Calculated properties

RaAc2Te3S3 in Pmmn, #59 / rev-vdW-DF2 / conventional cell volume 544.0 Å³ / number of formula units Z 2 / volume per atom 30.22 Å³
Li6CoCl8 in Fm-3m, #225 / r2SCAN meta-GGA / conventional cell volume (Z = 4) 1067 Å³